Calculated properties

[r2SCAN + spin-orbit coupling] C22H27Cl2NSn (C2): SOC-induced valence-band spin splitting = 10 meV, conduction band spin-splitting energy = 9 meV